According to HSE06, the (011) face of BaF4 in P21/m, no. 11 (a half-occupied layer of F termination above a half-occupied layer of F and F, from the bulk band edges) has a surface electron affinity χ of 6.33 eV.
At the PBEsol level, the (010) face of Cd4HgS3Se2 in R3m, no. 160 (6.3 Å film) shows a surface electron affinity χ of 4.27 eV.
At the r2SCAN level, the (001) face of zinc arsenate in P21/c, no. 14 (a half-occupied layer of Zn termination above O, from the bulk band edges) shows a surface electron affinity χ of 4.32 eV.
According to LDA, the (010) surface of SrCa2Te3 in Immm (16.1 Å film) has a surface electron affinity χ of 3.19 eV.
At the r2SCAN level, the (101) face of Ag2CuPS4 in I-4, no. 82 (a half-occupied layer of Ag termination above S, from the bulk band edges) shows a surface electron affinity χ of 3.79 eV.
According to TASK, the (100) face of BaAg2SiSe2Te2 in C2, no. 5 (14.7 Å film) (remark: doubtful: the cells may differ in a second way, such as a distortion that only some of them made, so their differences needn't come from the stated change) has a surface electron affinity χ of 3.09 eV.
At the r2SCAN level, the (10-1) face of YZr4O9 in P1, no. 1 (4 O termination above Zr, from the bulk band edges) shows a surface electron affinity χ of 2.58 eV.
According to optB88-vdW, a nanosheet of CaTlSCl in R3m, no. 160 (1 layer) (remark: doubtful) has a surface electron affinity χ of 4.44 eV.
According to r2SCAN, the (010) face of CdZn4Se4S in Imm2, no. 44 (Se termination above Zn and CdS, from the bulk band edges) has a surface electron affinity χ of 4.28 eV.
At the HSE06 level, the (101) face of BiAl2S4 in P4/nnc, no. 126 (a half-occupied layer of S termination above a half-occupied layer of Al, a half-occupied layer of S, S, Al, S and Bi, from the bulk band edges) shows a surface electron affinity χ of 3.76 eV.
According to HSE06, the (010) face of α-magnesium pyrovanadate in P21/c, no. 14 (O (out of MgO5) termination above V, O, MgO4 (out of MgO5) and Mg, from the bulk band edges) has a surface electron affinity χ of 4.57 eV.
At the r2SCAN+rVV10 level, the (100) surface of Cu2HgSiTe2Se2 in C2 (ending in half a plane of Cu over Te, from the bulk band edges) shows a surface electron affinity χ of 4.33 eV.
According to HSE06, the (001) face of BaMn2Bi2 in I4/mmm, no. 139 (a half-occupied layer of Ba termination above Bi, from the bulk band edges) has a surface electron affinity χ of 1.26 eV.
According to GAM, a nanosheet of niobium trisulfide-I (1 layer) has a surface electron affinity χ of 4.26 eV.
According to PBEsol, the (010) face of Cd2Hg2STe3 in Cm, no. 8 (6.7 Å film) has a surface electron affinity χ of 4.19 eV.
According to r2SCAN, the (10-10) face of BaMnP2Se8 in P-3, no. 147 (10.5 Å film) has a surface electron affinity χ of 5.56 eV.
According to PBEsol, a nanosheet of WMo2S6 has an electron affinity χ of 4.15 eV.
According to HSE06, the (101) face of Zn2SnSiAs4 in I-4, no. 82 (Zn termination above As, from the bulk band edges) has a surface electron affinity χ of 3.85 eV.
According to HSE06, the (210) face of GaNb3O9 in Pmc21, no. 26 (2 O termination above O, from the bulk band edges) has a surface electron affinity χ of 4.65 eV.
According to HISS+SOC, the (001) face of WTiO4 in P21, no. 4 (10.1 Å film) has a surface electron affinity χ of 5.51 eV.
According to HSE06, the (10-10) face of BaZnMnF6 in P312, no. 149 (2 F termination above Zn, from the bulk band edges) has a surface electron affinity χ of 2.13 eV.
According to r2SCAN, the (001) surface of Sr5Mo2N7 in P-1 (ending in Mo over N, from the bulk band edges) has a surface electron affinity χ of 2.15 eV.
According to HSE06, the (001) face of rubidium chlorochromate in P21/c, no. 14 (O termination above RbCrCl, from the bulk band edges) has a surface electron affinity χ of 4.11 eV.
At the HSE06 level, the (011) face of Zr6O11 in Pmm2, no. 25 (O termination above O, 2 Zr, O, O, O, O, 2 Zr, O, O, O and O, from the bulk band edges) shows a surface electron affinity χ of 2.01 eV.
According to PBEsol, a (001) film of RhAsTe (about 12 Å thick, with P for the outermost As) has an electron affinity χ of 4.76 eV.
At the HSE06 level, the (110) face of KSi2P3 in C2/c, no. 15 (2 P termination above 2 Si, from the bulk band edges) shows a surface electron affinity χ of 3.43 eV.
According to r2SCAN, the (101) face of Ba2ZnF6 in I4/mmm, no. 139 (a half-occupied layer of F termination above Ba, from the bulk band edges) has a surface electron affinity χ of 1.37 eV.
At the PBEsol level, the (010) face of Ca2MgPAs in Cmc21, no. 36 (7.9 Å film) shows a surface electron affinity χ of 2.25 eV.
At the r2SCAN level, the (31-1) surface of Ca2Ge3O8 in C2/m (ending in 2 O over Ge, from the bulk band edges) shows a surface electron affinity χ of 3.22 eV.
At the r2SCAN level, the (110) face of Ag2Ga2Se3S in C2, no. 5 (Ag termination above Se, from the bulk band edges) shows a surface electron affinity χ of 4.49 eV.
According to r2SCAN+rVV10, the (10-10) surface of MgHg4S5 in P3m1 (ending in Mg2Hg3S5 over Hg5S5, from the bulk band edges) has a surface electron affinity χ of 5.56 eV.
According to r2SCAN, the (010) face of IrSiTe in P21/c, no. 14 (Si termination above Te, from the bulk band edges) has a surface electron affinity χ of 4.39 eV.